Tl3Sr2US6 [C2/m] by r2SCAN+rVV10 -> Pugh's ductility index (B/G) 1.89, longitudinal sound velocity 3.40 km/s, transverse acoustic velocity 1.89 km/s, average sound velocity 2.11 km/s, Θ_D 207 K, κ_min 0.44 W/mK